Computed values

DFT-r2SCAN run on cubic Ga7AlP8 (F-43m) finished: temperature derivative of the energy gap at room temperature = -0.29 meV/K, energy gap shift due to zero-point motion = -65 meV, band gap renormalization at room temperature = -123 meV, Eg(300 K) − Eg(0 K) = -58 meV, average ion-clamped dielectric constant = 9.10
DFT-r2SCAN run on ZrO2 (Pca21) finished: electron-phonon contribution to the band gap temperature coefficient at room temperature (fixed lattice) = -0.65 meV/K, electron-phonon zero-point renormalization of the band gap (fixed lattice) = -525 meV, fixed-lattice el-ph ΔEg(300 K) including ZPR = -623 meV